## layered perovskite strontium orthotitanate, (001)-oriented surface
r2SCAN results
valence band maximum below the vacuum level: 4.18 eV